formula & space group & theory & result \\
\hline
Li$_2$NbOF$_5$ & P3$_1$ & SevenNet-l3i5+D3(BJ) (machine-learned potential) & cell volume (27 atoms) 298.4 Å³ \\
K2PbO3 & P63/mcm & r2SCAN & cell volume 388.6 Å³; number of atoms in the cell 24 \\
arcanite (K$_2$SO$_4$) & - & r2SCAN+rVV10 & cell volume (Z = 4) 417.5 Å³; volume per atom 14.91 Å³ \\
Hf2GeS4Se2 & Cm & SevenNet-0+D3(BJ) (machine-learned potential) & cell volume 396.0 Å³; number of atoms in the cell 18; volume per atom 22.00 Å³ \\